Calculations on Ba3Ce2UAs6 [C2/m] with r2SCAN+rVV10 yield a total spin moment per formula unit of 0.00 μB. With r2SCAN, we obtain for the Mn-Zn compound Mn₃Zn [I4/mmm] (remark: another spin order may be lower) a total spin moment per formula unit of 2.56 μB. With PBEsol, we obtain for SnGe₄Te₅ [R3m] a total spin moment per formula unit of 0.00 μB. With HSE06, we obtain for NdCoAsO [P4/nmm] a total spin moment per formula unit of 3.66 μB. With r2SCAN, we obtain for the copper magnesium scandium sulfide CuMgScS₃ [R3m] a total spin moment per formula unit of 0.00 μB. With r2SCAN, we obtain for Ra3La(BO3)3 [R-3] a total spin moment per formula unit of 0.00 μB. Calculations on the strontium calcium ruthenium oxide SrCaRu₂O₆ [Pmc2₁] with r2SCAN yield a total spin moment per formula unit of 4.0 μB. Calculations on the cesium neptunium zirconium selenide Cs₃Np₂ZrSe₆ [C2/m] with r2SCAN+rVV10 yield a total spin moment per formula unit of 0.00 μB. Calculations on the francium thallium europium fluoride Fr₂TlEuF₆ [Fm-3m] with r2SCAN yield a total spin moment per formula unit of 0.00 μB. Calculations on the magnesium aluminum fluoride Mg₂AlF₇ [C2/m] with r2SCAN yield a total spin moment per formula unit of 0.00 μB. Calculations on the copper gallium germanide Cu₁₅Ga₄Ge [P4/mmm] with r2SCAN yield a total spin moment per formula unit of 0.00 μB. Calculations on Re5Fe [Cmmm] with AM05 (remark: another spin order may be lower) yield a total spin moment per formula unit of 1.16 μB. With r2SCAN+U, we obtain for CrV(PO₄)₂F₂ [P-1] (remark: the magnetic order is undecided) a total spin moment per formula unit of 3.00 μB. With r2SCAN, we obtain for MnFeHfN3 [Pnma] a total spin moment per formula unit of 0.1 μB. With r2SCAN, we obtain for Ag₇Cu(P₂O₇)₄ [C2] a total spin moment per formula unit of 0.00 μB. With r2SCAN, we obtain for MgSnTeO₆ [P312] a total spin moment per formula unit of 0.00 μB. Calculations on LiLu₂AgMg₈S₁₂ [Pm] with r2SCAN yield a total spin moment per formula unit of 0.00 μB. Calculations on the Mn-Fe compound MnFe [Pm-3m] with rSCAN (remark: other calculations of this phase find no net moment) yield a total spin moment per formula unit of 3.41 μB. With r2SCAN, we obtain for HoTi₃₁C₃₁H [C2/m] (remark: 4f moments left out) a total spin moment per formula unit of 0.00 μB. With r2SCAN+SOC, we obtain for the vanadium tungsten sulfide VWS₄ [Amm2] (remark: another spin order may be lower) a total spin moment per formula unit of 0.93 μB. Calculations on the Ti-Mo-Al compound Ti₄Mo₅Al₂₃ [P4/mmm] with r2SCAN (remark: the magnetic order is undecided) yield a total spin moment per formula unit of 0.00 μB. Calculations on VSn₂S₂Se₄ [P3m1] with PBEsol (remark: another spin order may be lower) yield a total spin moment per formula unit of 1.11 μB. Calculations on CsCl-type UAs with PBEsol+SOC yield a total spin moment per formula unit of 2.34 μB. With BEEF-vdW, we obtain for 1T-VTe2 [P-3m1] (remark: other calculations of this phase find no net moment) a total spin moment per formula unit of 1.17 μB.